r2SCAN run on Ti3B4 [Immm] finished: unit cell volume (14 atoms) = 135.5 Å³
PBEsol run on MgSnO2 [P3m1] finished: unit cell volume = 125.6 Å³, number of atoms in the cell = 8
PBE run on LuAsO4 [Cmcm] finished: unit cell volume = 313.4 Å³, number of formula units Z = 4, volume per atom = 13.06 Å³
r2SCAN run on Ba2CuZn [R3m] finished: unit cell volume (hexagonal axes) = 456.0 Å³, number of atoms in the cell = 12, volume per atom = 38.00 Å³
r2SCAN run on Sr3W2O9 [C2/c] finished: unit cell volume (56 atoms) = 724.1 Å³, volume per atom = 12.93 Å³
RPBE run on MnHgS2 [P-4m2] (remark: not the ground state) finished: unit cell volume = 101.6 Å³, number of formula units Z = 1
r2SCAN run on Ba2B10O17 [P-1] finished: unit cell volume = 625.8 Å³, number of formula units Z = 2
r2SCAN run on Mn2AlGe [I4mm] (remark: doubtful: the cells may be in different spin or electronic states, so their differences needn't come from the stated change) finished: unit cell volume (8 atoms) = 106.5 Å³, volume per atom = 13.31 Å³
r2SCAN run on LaYPdZn [Amm2] finished: unit cell volume = 198.4 Å³, number of atoms in the cell = 8
HSE06+D3(BJ) run on Sc2S2Se [R3m] finished: unit cell volume (hexagonal axes, Z = 3) = 313.8 Å³
r2SCANh run on ScAl7Te16O44 [P1] finished: unit cell volume = 990.8 Å³, number of formula units Z = 1, volume per atom = 14.57 Å³
r2SCAN run on tetragonal WSi2 [I4/mmm] finished: unit cell volume (6 atoms) = 80.40 Å³
vdW-DF3-opt1 run on Se2F [C2/m] finished: unit cell volume (Z = 4) = 229.5 Å³
GAM run on LaYMg6 [P4/mmm] finished: unit cell volume = 202.0 Å³, number of formula units Z = 1, volume per atom = 25.26 Å³
PBEsol run on Mg3Cd4Se7 [R3m] finished: unit cell volume (hexagonal axes) = 1146 Å³, number of formula units Z = 3
r2SCAN run on Ba2CuAu3 [Fmmm] finished: unit cell volume (Z = 8) = 1320 Å³
r2SCAN+rVV10 run on TiBr3 [Fddd] finished: unit cell volume = 1795 Å³, number of formula units Z = 16
r2SCAN run on BaNi4Ga2 [P4_2/mnm] finished: unit cell volume = 220.5 Å³, number of atoms in the cell = 14, volume per atom = 15.75 Å³
r2SCAN run on tetragonal EuVO4 [I4_1/amd] finished: unit cell volume = 334.1 Å³, number of atoms in the cell = 24
r2SCAN run on Fe5Ni6Sn [C2/m] finished: unit cell volume (Z = 2) = 285.2 Å³, volume per atom = 11.88 Å³
r2SCAN+U run on RbCrO2 [I-42d] finished: unit cell volume = 262.4 Å³, number of formula units Z = 4
r2SCAN run on V2Pd [P4/nmm] finished: unit cell volume = 82.83 Å³, number of atoms in the cell = 6
r2SCAN+SOC run on In2Ga2AlAs5 [I-4m2] finished: unit cell volume = 498.8 Å³, number of formula units Z = 2
PET-OMAD-S (machine-learned potential) run on Na2BaSrP2 [P-4m2] finished: unit cell volume = 180.7 Å³, number of atoms in the cell = 6, volume per atom = 30.12 Å³